DFT results

| crystal | symmetry | theory | remark | result |
|---|---|---|---|---|
| SrPdIn2Sn | I4mm | r2SCAN meta-GGA | - | energy above hull 0.0 meV/atom; cohesive energy 3.43 eV/atom; states at Fermi level 0.35 per eV per atom; unenhanced Sommerfeld coefficient 4.15 mJ/(mol K²); density 7.01 g/cm³; formation energy with spin-orbit coupling -0.635 eV/atom |
| Ag5NiBr8 | Immm, orthorhombic | r2SCAN+U+rVV10 | - | energy above hull 16 meV/atom; states at Fermi level 0.39 per eV per atom; unenhanced Sommerfeld coefficient 12.9 mJ/(mol K²); density 5.87 g/cm³ |
| MnCoRuGe | F-43m, cubic | r2SCAN meta-GGA | - | energy above hull 58 meV/atom; cohesive energy 4.79 eV/atom; states at Fermi level 0.34 per eV per atom; unenhanced Sommerfeld coefficient 3.24 mJ/(mol K²); density 9.36 g/cm³ |
| Hf2CrAl | P4/mmm, tetragonal | r2SCAN meta-GGA | - | energy above hull 121 meV/atom; cohesive energy 5.09 eV/atom; states at Fermi level 0.61 per eV per atom; unenhanced Sommerfeld coefficient 5.72 mJ/(mol K²); density 10.25 g/cm³; formation energy with spin-orbit coupling -0.144 eV/atom |
| Ti5Se4 | I4/m | r2SCAN meta-GGA | - | energy above hull 0.0 meV/atom; cohesive energy 4.90 eV/atom; states at Fermi level 0.48 per eV per atom; unenhanced Sommerfeld coefficient 10.17 mJ/(mol K²); density 5.55 g/cm³ |
| LaVGe | P4/nmm, tetragonal | r2SCAN meta-GGA | - | energy above hull 141 meV/atom; cohesive energy 4.72 eV/atom; states at Fermi level 0.66 per eV per atom; unenhanced Sommerfeld coefficient 4.62 mJ/(mol K²); density 6.43 g/cm³ |
| hexagonal Laves phase HoOs2 | - | r2SCAN meta-GGA | 4f levels left out | energy above hull 0.0 meV/atom; states at Fermi level 1.01 per eV per atom; unenhanced Sommerfeld coefficient 7.14 mJ/(mol K²); density 17.1 g/cm³; formation energy with spin-orbit coupling -0.434 eV/atom |
| SrZn3Ga2 | C2/m, monoclinic | r2SCAN meta-GGA | - | energy above hull 68 meV/atom; cohesive energy 2.29 eV/atom; states at Fermi level 0.32 per eV per atom; unenhanced Sommerfeld coefficient 4.50 mJ/(mol K²); density 6.00 g/cm³ |
| Cu2SiSe4 | I-42m, tetragonal | r2SCAN meta-GGA | - | energy above hull 61 meV/atom; cohesive energy 3.51 eV/atom; states at Fermi level 0.81 per eV per atom; unenhanced Sommerfeld coefficient 13.37 mJ/(mol K²); density 5.06 g/cm³ |
| La2ScZrAs4 | P2/m, monoclinic | r2SCAN meta-GGA | - | energy above hull 34 meV/atom; cohesive energy 5.25 eV/atom; states at Fermi level 0.25 per eV per atom; unenhanced Sommerfeld coefficient 4.72 mJ/(mol K²); density 6.03 g/cm³ |
| Y2Pt3ZnSn4 | P-4m2, tetragonal | r2SCAN meta-GGA | - | energy above hull 115 meV/atom; cohesive energy 4.73 eV/atom; states at Fermi level 0.38 per eV per atom; unenhanced Sommerfeld coefficient 9.0 mJ/(mol K²); density 10.04 g/cm³; formation energy with spin-orbit coupling -0.731 eV/atom |
| Sr2PtZn4Ge3 | P-4m2, tetragonal | r2SCAN meta-GGA | - | energy above hull 61 meV/atom; cohesive energy 3.17 eV/atom; states at Fermi level 0.36 per eV per atom; unenhanced Sommerfeld coefficient 8.4 mJ/(mol K²); density 7.09 g/cm³; formation energy with spin-orbit coupling -0.479 eV/atom |